Na6MnS4 (P63mc) by hybrid DFT (HSE06) → calculated band gap 3.0 eV
Ba2Ag4GaSn3 (P-4m2) by DFT (r2SCAN) → volume 26 Å³/atom
Bi2S2Se (R-3m) by rev-vdW-DF2 → lowest optical phonon at the zone centre (negative if imaginary) 43.88 cm⁻¹
MgGeF4 (P1) by rVV10 → volume 14 Å³/atom
BaCu4TiO(PO4)4 (P4212) by DFT (r2SCAN) → rms displacement at 298 K (P, c) 0.078 Å, rms displacement at 298 K (P, perpendicular to c) 0.068 Å, rms displacement at 298 K (O, c) 0.099 Å, rms displacement at 298 K (O, perpendicular to c) 0.095 Å
Ba4Lu6O13 (Iba2) by DFT (r2SCAN) → bulk over shear modulus 1.90, longitudinal sound speed 4.81 km/s, transverse sound speed 2.68 km/s, mean sound speed 2.98 km/s, Debye temperature 348 K, minimum lattice thermal conductivity 0.87 W/(m K)
Li6Tl3In (P21/m) by DFT (r2SCAN) → colour CIELAB (L*) 93, colour CIELAB (a*) -1, colour CIELAB (b*) -1, colour CIELAB (C*) 1
BaSnO3(110) covered by RbTmO2(0001) by r2SCAN+rVV10 with HSE06 band edges (remark: 4f levels left out) → valence offset (film less substrate) 2.47 eV, conduction offset (film less substrate) 5.00 eV
rutile tin dioxide, defect pair of a nitrogen atom occupying an oxygen lattice site and a fluorine atom occupying an oxygen lattice site by DFT (r2SCAN) (remark: F_O–N_O(+6) can rearrange into a lower defect; F_O–N_O(+6) may not be converged; F_O–N_O(+5) may not be converged; the host may rearrange around F_O–N_O(+5); the host may rearrange around F_O–N_O(+6)) → transition level above valence band (+6/+5) -0.84 eV
Sr3Zn3Al2 (Cmcm) by DFT (r2SCAN) (remark: metallic, and in good metals electrons carry most of the heat) → bulk over shear modulus 1.57, longitudinal sound speed 4.05 km/s, transverse sound speed 2.37 km/s, mean sound speed 2.63 km/s, Debye temperature 264 K, minimum lattice thermal conductivity 0.56 W/(m K)
Pd2RhSe4 (R-3m) by rev-vdW-DF2 → formation energy -0.3 eV/atom
Bi3TaO7 (P-1), holes by r2SCAN + spin-orbit coupling → highest power factor over relaxation time (300 K) 13 ×10¹⁰ W/(m K² s), highest power factor over relaxation time (600 K) 21 ×10¹⁰ W/(m K² s), highest power factor over relaxation time (900 K) 24 ×10¹⁰ W/(m K² s)